Calculated properties

## WTiO₄ (space group P2₁2₁2, No. 18)
r²SCAN results
unit cell volume: 129.4 Å³
number of formula units Z: 2

## NiPdSi₂ (space group P4mm, No. 99)
GGA-PBEsol results
unit cell volume (4 atoms): 50.75 Å³

## monoclinic NaNiO₂
MACE-MPA-0 (machine-learned potential) results
unit cell volume (8 atoms): 82.23 Å³

## rock-salt InSe (space group Fm-3m)
r²SCAN+D3(BJ) results
unit cell volume (Z = 4): 197.6 Å³

## Sr₃CdV₄O₁₂ (space group P4/mmm, No. 123)
PBE+U results
unit cell volume (20 atoms): 237.8 Å³

## Ba₂GaTiS₅ (space group Cmc2₁, No. 36)
r²SCAN+rVV10 results
unit cell volume (36 atoms): 873.0 Å³
volume per atom: 24.25 Å³

## NaCu2Ag3Cl6 (space group C2)
GGA-PBEsol results
unit cell volume: 559.1 Å³
number of formula units Z: 2

## TlHfS₂ (space group P3m1, No. 156)
r²SCAN+rVV10 results
unit cell volume (Z = 1): 97.12 Å³

## A-type La₂O₃
r²SCAN results
unit cell volume: 82.15 Å³
number of atoms in the cell: 5

## Cu3Ni (space group Pm-3m)
rMS-RPBEl results
unit cell volume (4 atoms): 44.63 Å³

## NaTlO₂ (space group R3̄m, No. 166)
r²SCAN results
unit cell volume (hexagonal axes): 161.2 Å³
number of atoms in the cell: 12

## Mn2TeSe (space group R-3m)
MACE-MPA-0 (machine-learned potential) results
unit cell volume (hexagonal axes): 263.7 Å³
number of formula units Z: 3
volume per atom: 21.97 Å³

## wurtzite MgSe
DFT-LDA results
unit cell volume: 101.1 Å³
number of atoms in the cell: 4

## MgInF₆ (space group Fm3̄m, No. 225)
r²SCAN results
unit cell volume (32 atoms): 523.8 Å³
volume per atom: 16.37 Å³

## MgHfZnCd (space group Pmmm)
GGA-PBEsol results
unit cell volume: 74.82 Å³
number of atoms in the cell: 4

## CaIn₃Bi₂ (space group C2/c, No. 15)
r²SCAN results
unit cell volume: 704.4 Å³
number of formula units Z: 4

## SrNi₂B₂N (space group I4/mmm, No. 139)
r²SCAN results
unit cell volume (Z = 2): 134.5 Å³
volume per atom: 11.21 Å³

## GeSb₂Se₂Te₂ (space group R3̄m, No. 166)
r²SCAN+SOC results
unit cell volume (hexagonal axes, Z = 3): 574.1 Å³

## Tl₂SnCl₆ (space group Fm3̄m, No. 225)
DFT-LDA results
unit cell volume (36 atoms): 868.5 Å³
volume per atom: 24.12 Å³

## Ru₂CoCuAl₂ (space group Cmmm, No. 65)
GGA-PBE results
unit cell volume: 154.9 Å³
number of formula units Z: 2
volume per atom: 12.91 Å³

## Hf2V (space group P-6m2)
SevenNet-0 (machine-learned potential) results
unit cell volume: 58.61 Å³
number of formula units Z: 1
volume per atom: 19.54 Å³

## Mn₄Fe₃ZnC₂ (space group P4/mmm, No. 123)
r²SCAN results
unit cell volume: 118.7 Å³
number of atoms in the cell: 10

## Cs₄CrS₄ (space group I4̄2m, No. 121)
GGA-PBEsol results
unit cell volume (Z = 2): 634.6 Å³
volume per atom: 35.26 Å³

## In₆PAs₅ (space group C222, No. 21)
DFT-LDA results
unit cell volume: 648.6 Å³
number of formula units Z: 2